DFT results

Calculations on RuAuZn (No. 129) with DFT-r2SCAN yield a η$_{Q}$(Ru) of 0.00, a V$_{zz}$(Zn) of -0.72 ×10²¹ V/m² and a η$_{Q}$(Zn) of 0.00.
With DFT-r2SCAN, we obtain for Ca2LaMg2In2 (R-3m) a η$_{Q}$(In) of 0.00, a magnitude of the In quadrupole coupling constant of 51.2 MHz and a highest pure quadrupole resonance frequency of indium of 8.53 MHz.
Calculations on HfAuZn$_{2}$ (No. 123) with DFT-r2SCAN yield a η$_{Q}$(Hf) of 0.00, a V$_{zz}$(Zn) of 4.09 ×10²¹ V/m² and a η$_{Q}$(Zn) of 0.01.
With DFT-r2SCAN, we obtain for La3Ir2B2N3 (I4/mmm) a η$_{Q}$(B) of 0.00.
Calculations on HfAuGe$_{2}$ (No. 129) with DFT-r2SCAN yield a η$_{Q}$(Hf) of 0.00.
Calculations on L10 CrPt (P4/mmm) with DFT-r2SCAN yield a η$_{Q}$(Cr) of 0.00.
With DFT-r2SCAN, we obtain for LiSmCu$_{2}$P$_{2}$ (No. 164) a η$_{Q}$(P) of 0.00.
Calculations on BaRu$_{4}$As$_{12}$ (No. 204) with DFT-r2SCAN yield a η$_{Q}$(As) of 0.59, a magnitude of the As quadrupole coupling constant of 100 MHz and a highest pure quadrupole resonance frequency of arsenic of 52.9 MHz.